DFT results

Compound  Symmetry  Case  Functional  Remark  Computed band gap [eV]  experiment
B2 CdCa  Pm-3m  -  WC  -  0.00  -
WVSi<sub>4</sub>  P4/mmm  -  LDA  -  0.00  -
calcite CaCO3  R-3c  -  PW91  -  4.98  -
SnSi<sub>2</sub>O<sub>6</sub>  C222  -  HSE06@PBE  -  4.99  -
Cd<sub>3</sub>O<sub>5</sub>H<sub>4</sub>  P-3m1  -  HSE06  -  2.43  -
PdNiAs  P-62m  +3.6% uniaxial strain along [11-20], other dimensions held  optB88-vdW  -  0.00  -
CsLiThTe3  Cmcm  -  r2SCAN  -  2.14  -
ZnSiCl  P-3m1  start: r²SCAN  GW (G₀W₀@r2SCAN)  -  1.85  -
lithium cadmium borate (LiCdBO<sub>3</sub>)  P-1  -  r2SCANh  -  4.01  -
CuBa<sub>2</sub>Te<sub>3</sub>  P-6  -  PBE+D3  -  0.00  -
CdHfTeO6  R3  -  HSE06  -  4.14  -
ordered HfSe<sub>0.75</sub>S<sub>0.25</sub>Te  -  free-standing 2D crystal  HSE06  doubtful: the step to a band edge, which was taken from another method's bands, may not hold here  0.26  -
boron nitride (BN)  Fmm2  at p = 4 GPa  GFN1-xTB (tight binding)  -  3.50  BN (phase not stated) at ambient pressure: band gap 6.4 eV (300 K, indirect)
K<sub>4</sub>P<sub>3</sub>H<sub>7</sub>  R3  -  GW (G₀W₀@r2SCAN)  -  5.27  -
NiMo<sub>4</sub>B<sub>3</sub>  I4/mcm  -  r2SCAN  -  0.00  -
ordered LiZn<sub>0.75</sub>Cd<sub>0.25</sub>As  P-43m  -  r2SCANh  -  1.56  -